Compound, Symmetry, Theory, Result
monoclinic BaS4Sb2, Cc, r2SCAN+rVV10, unit cell volume 772.5 Å³; number of atoms in the cell 28; volume per atom 27.59 Å³
orthorhombic Al3AsPSb, Imm2, r2SCAN meta-GGA, volume of the unit cell 288.7 Å³; number of formula units Z 2
rhombohedral AgClO2Sr2, R-3m, PET-MAD-S 1.6 (machine-learned potential), cell volume (hexagonal axes) 399.9 Å³; number of formula units Z 3; volume per atom 22.22 Å³
ZrTe3O8, Ia-3, RPBE, cell volume V 1698 Å³; number of atoms in the cell 96
W2Mo3, C2/m, PET-MAD-S 1.6 (machine-learned potential), volume of the unit cell 158.8 Å³; number of atoms in the cell 10
PtCu4, I4/m, r2SCAN+rVV10, cell volume V 121.8 Å³; number of atoms in the cell 10
monoclinic Al5HfRh2, Cm, DFT (PBEsol), unit-cell volume (16 atoms) 248.2 Å³
monoclinic Mo3V3W, P21/m, r2SCAN meta-GGA, cell volume 204.1 Å³; number of atoms in the cell 14; volume per atom 14.58 Å³
TaWSe4, P-6m2, PBE+D3(BJ), unit cell volume (6 atoms) 123.6 Å³
vacancy-ordered double perovskite potassium hexachlorohafnate, -, r2SCAN meta-GGA, conventional cell volume (36 atoms) 992.8 Å³
cubic tungsten trisulfide, Pm-3m, PET-MAD-S 1.6 (machine-learned potential), unit cell volume (4 atoms) 101.3 Å³; volume per atom 25.33 Å³
monoclinic C3Si3W2Y4, C2/c, r2SCAN meta-GGA, conventional cell volume 801.1 Å³; number of formula units Z 4
hexagonal BiF6Lu, P-6m2, HSE06 hybrid DFT, conventional cell volume (Z = 1) 96.88 Å³
monoclinic BaCa4Rh, C2/c, r2SCAN meta-GGA, unit cell volume 948.2 Å³; number of formula units Z 4; volume per atom 39.51 Å³
tetragonal BInNa2O4, I-4, PBEsol+D3, conventional cell volume 187.4 Å³; number of formula units Z 2
orthorhombic AgBiK2, Cmcm, DFT (PBEsol), volume of the conventional unit cell 550.2 Å³; number of formula units Z 4
orthorhombic Al3GaP2Sb2, Amm2, r2SCAN meta-GGA, unit cell volume (16 atoms) 393.4 Å³; volume per atom 24.59 Å³
monoclinic MoNbS5Zr, C2/c, r2SCAN+rVV10, cell volume V (Z = 8) 1229 Å³
trigonal GeLaTe3, P-31m, rev-vdW-DF2, unit cell volume 363.9 Å³; number of atoms in the cell 10
trigonal MoSSe, P3m1, PBE+D3(BJ), unit cell volume 221.4 Å³; number of formula units Z 4
Fe3ZnH, Pm-3m, r2SCAN meta-GGA, volume of the unit cell 49.50 Å³; number of atoms in the cell 5
rhombohedral I2K, R-3m, r2SCAN meta-GGA, "unit cell volume (hexagonal axes, Z = 6) 1019 Å³"
monoclinic BaIr2O5, P21/c, r2SCAN meta-GGA, unit-cell volume (Z = 4) 429.8 Å³
monoclinic As2BaF8, C2/m, rev-vdW-DF2, volume of the unit cell 328.2 Å³; number of atoms in the cell 22